DFT results

HSE06 hybrid DFT predicts that Ca6Se3S2 (C2/m) has a mean distance from S to its 6 nearest neighbours of 2.874 Å and a mean distance from Se to its 6 nearest neighbours of 2.941 Å.